Within vdW-DF-cx, orthorhombic SnSr₂Sb₂ (Cmc2₁) is found to have a volume of the conventional unit cell (Z = 4) of 681.4 Å³. hexagonal AlS (P6₃/mmc) was studied in DFT-r2SCAN, where its unit-cell volume equals 181.8 Å³ and its number of atoms in the cell equals 8. Within r²SCAN+D3(BJ)-ATM, hexagonal AlHf (P6̄m2) is found to have a volume of the unit cell (Z = 1) of 38.41 Å³. Within DFT-r2SCAN, hexagonal ReZrSi (P6̄2m) is found to have a unit-cell volume (9 atoms) of 144.2 Å³. Within r²SCAN+rVV10, tetragonal AlInSi₂Se₆ (I4/mcm) is found to have a unit cell volume of 1142 Å³ and a number of formula units Z of 4. Within PET-OMAD-S (machine-learned potential), wolframite NbInO₄ is found to have a unit cell volume of 144.9 Å³ and a number of formula units Z of 2. Within DFT-r2SCAN, tetragonal NiNbSi (I4/mmm) is found to have a unit cell volume of 161.6 Å³ and a number of formula units Z of 4. Within PET-OMat-S (machine-learned potential), hexagonal TiSiC₂ (P6₃mc) is found to have a cell volume (8 atoms) of 95.42 Å³ and a volume per atom of 11.93 Å³. tetragonal Pd₃NbMg₂ (P4/mmm) was studied in AM05, where its volume of the unit cell equals 93.10 Å³ and its number of formula units Z equals 1. Sc8Mn3SnN2 (Amm2) was studied in DFT-r2SCAN, where its volume of the unit cell (28 atoms) equals 558.0 Å³. Within DFT (LDA), cubic CoMo (Pm3̄m) (remark: not the ground state) is found to have a cell volume (Z = 1) of 25.15 Å³ and a volume per atom of 12.57 Å³. Within DFT-r2SCAN, tetragonal Ba₅O₆ (I4mm) is found to have a volume of the conventional unit cell (22 atoms) of 451.0 Å³. orthorhombic NiRb₂P₂ (Immm) was studied in DFT-r2SCAN, where its unit cell volume equals 268.8 Å³, its number of formula units Z equals 2 and its volume per atom equals 26.88 Å³. Within DFT-PBE, Nb7Mn3Si8 (Cmmm) is found to have a volume of the conventional unit cell (Z = 2) of 542.5 Å³ and a volume per atom of 15.07 Å³. Within DFT (LDA), orthorhombic NiMg₂O₄ (Cmmm) is found to have a unit cell volume of 137.4 Å³, a number of formula units Z of 2 and a volume per atom of 9.811 Å³. tetragonal Au₅Ta₃ (P4/mmm) was studied in DFT-r2SCAN, where its unit cell volume equals 140.1 Å³ and its number of formula units Z equals 1. orthorhombic Mn₂AcSr₃O₈ (Amm2) was studied in r²SCAN+U, where its unit cell volume equals 378.8 Å³, its number of formula units Z equals 2 and its volume per atom equals 13.53 Å³. trigonal SnInAuAg₃ (P3m1) was studied in DFT-r2SCAN, where its conventional cell volume equals 117.4 Å³, its number of formula units Z equals 1 and its volume per atom equals 19.57 Å³. rhombohedral GaAl₆P₃As₄ (R3m) was studied in rVV10, where its unit cell volume (hexagonal axes, Z = 3) equals 948.1 Å³. cubic FeAlCa₆O₂ (Fm3̄m) was studied in DFT (LDA) (remark: doubtful), where its cell volume (Z = 4) equals 821.7 Å³. Within DFT-r2SCAN, hexagonal HfLuB₄ (P6/mmm) is found to have a unit cell volume of 62.88 Å³, a number of atoms in the cell of 6 and a volume per atom of 10.48 Å³. Within DFT-r2SCAN, hexagonal GaAgSc (P6̄m2) is found to have a conventional cell volume of 55.11 Å³, a number of formula units Z of 1 and a volume per atom of 18.37 Å³. Within DFT-HSE06, rhombohedral HgSrC₂O₆ (R3̄) is found to have a conventional cell volume (hexagonal axes, 30 atoms) of 403.9 Å³. Within r²SCAN+rVV10, monoclinic Sn₂AlCuO₆ (Pc) is found to have a conventional cell volume of 948.0 Å³ and a number of formula units Z of 8.